DFT results

Q: What does r²SCAN give for YTaGa (space group P4/nmm)?
A: The small-sphere absorption in water over the 400–700 nm range is 17 μm²/μm³ and the small-sphere absorption in water over the 700–1350 nm range is 4.7 μm²/μm³.

Task: estimate the r²SCAN result for W4Cr3 (space group P6/mmm).
Answer: small-sphere absorption in water over the 400–700 nm range 8.8 μm²/μm³ and small-sphere absorption in water over the 700–1350 nm range 3.5 μm²/μm³

Q: What does r²SCAN give for ordered Mg0.375Zn0.625 (space group Cmmm)?
A: The small-sphere absorption in water over the 400–700 nm range is 4.7 μm²/μm³ and the small-sphere absorption in water over the 700–1350 nm range is 1.4 μm²/μm³.

Q: What does r²SCAN give for Mg2Ag5Zn5 (space group C2/m)?
A: The small-sphere absorption in water over the 400–700 nm range is 14 μm²/μm³ and the small-sphere absorption in water over the 700–1350 nm range is 2.5 μm²/μm³.

Q: What does r²SCAN give for ordered Mg0.75Zn0.25Al3 (space group P4/mmm)?
A: The small-sphere absorption in water over the 400–700 nm range is 3.4 μm²/μm³ and the small-sphere absorption in water over the 700–1350 nm range is 1.5 μm²/μm³.

Task: estimate the r²SCAN result for LaY2Cu2 (space group P4/mbm).
Answer: small-sphere absorption in water over the 400–700 nm range 26 μm²/μm³ and small-sphere absorption in water over the 700–1350 nm range 4.4 μm²/μm³

Task: estimate the r²SCAN result for Ta2NbSb (space group P42/mmc).
Answer: small-sphere absorption in water over the 400–700 nm range 9.7 μm²/μm³ and small-sphere absorption in water over the 700–1350 nm range 3.8 μm²/μm³

Task: estimate the r²SCAN result for Ca2Pt4AgSb3 (space group P-4m2).
Answer: small-sphere absorption in water over the 400–700 nm range 21 μm²/μm³ and small-sphere absorption in water over the 700–1350 nm range 8.0 μm²/μm³

Task: estimate the r²SCAN result for Ta3Nb2Au (space group P4/mmm).
Answer: small-sphere absorption in water over the 400–700 nm range 15 μm²/μm³ and small-sphere absorption in water over the 700–1350 nm range 3.9 μm²/μm³

Q: What does r²SCAN give for ScPd3In2 (space group P4/mmm)?
A: The small-sphere absorption in water over the 400–700 nm range is 23 μm²/μm³ and the small-sphere absorption in water over the 700–1350 nm range is 6.9 μm²/μm³.

Task: estimate the r2SCAN+rVV10 result for KLiAg2Cl6 (space group P1).
Answer: small-sphere absorption in water over the 400–700 nm range 24 μm²/μm³ and small-sphere absorption in water over the 700–1350 nm range 15 μm²/μm³

Task: estimate the r²SCAN result for ScMgZrIr (space group F-43m).
Answer: small-sphere absorption in water over the 400–700 nm range 11 μm²/μm³ and small-sphere absorption in water over the 700–1350 nm range 5.4 μm²/μm³

Q: What does r²SCAN give for ZrIr2Zn (space group P4/mmm)?
A: The small-sphere absorption in water over the 400–700 nm range is 11 μm²/μm³ and the small-sphere absorption in water over the 700–1350 nm range is 4.7 μm²/μm³.

Task: estimate the r²SCAN result for ZrTa2B6 (space group P6/mmm).
Answer: small-sphere absorption in water over the 400–700 nm range 23 μm²/μm³ and small-sphere absorption in water over the 700–1350 nm range 3.4 μm²/μm³

Task: estimate the r²SCAN result for HfZr6Ti2 (space group P6/mmm).
Answer: small-sphere absorption in water over the 400–700 nm range 11 μm²/μm³ and small-sphere absorption in water over the 700–1350 nm range 4.4 μm²/μm³

Q: What does r²SCAN give for Ti2RuIr (space group P4/mmm)?
A: The small-sphere absorption in water over the 400–700 nm range is 7.3 μm²/μm³ and the small-sphere absorption in water over the 700–1350 nm range is 4.9 μm²/μm³.

Task: estimate the r²SCAN result for Mg3CuZn2 (space group Cmcm).
Answer: small-sphere absorption in water over the 400–700 nm range 7.6 μm²/μm³ and small-sphere absorption in water over the 700–1350 nm range 1.8 μm²/μm³

Task: estimate the r2SCAN+U result for Sr2CrReO6 (space group Fm-3m).
Answer: small-sphere absorption in water over the 400–700 nm range 2.8 μm²/μm³ and small-sphere absorption in water over the 700–1350 nm range 2.6 μm²/μm³

Q: What does r²SCAN give for ScHf2Pd3 (space group Imma)?
A: The small-sphere absorption in water over the 400–700 nm range is 28 μm²/μm³ and the small-sphere absorption in water over the 700–1350 nm range is 6.4 μm²/μm³.

Q: What does r²SCAN give for Sc3CBi (space group Pm-3m)?
A: The small-sphere absorption in water over the 400–700 nm range is 16 μm²/μm³ and the small-sphere absorption in water over the 700–1350 nm range is 8.5 μm²/μm³.

Task: estimate the r²SCAN result for ordered Ba2Mg0.5Zn0.5 (space group P4/mmm).
Answer: small-sphere absorption in water over the 400–700 nm range 38 μm²/μm³ and small-sphere absorption in water over the 700–1350 nm range 7.9 μm²/μm³

Q: What does r2SCAN+rVV10 give for La6SiSe3S2 (space group C2/m)?
A: The small-sphere absorption in water over the 400–700 nm range is 21 μm²/μm³ and the small-sphere absorption in water over the 700–1350 nm range is 20 μm²/μm³.

Q: What does r2SCAN+rVV10 give for Cs3AuPo (space group P63/m)?
A: The small-sphere absorption in water over the 400–700 nm range is 5.5 μm²/μm³ and the small-sphere absorption in water over the 700–1350 nm range is 13 μm²/μm³.

Task: estimate the r²SCAN result for MgAg2Al (space group P4/mmm).
Answer: small-sphere absorption in water over the 400–700 nm range 9.4 μm²/μm³ and small-sphere absorption in water over the 700–1350 nm range 5.0 μm²/μm³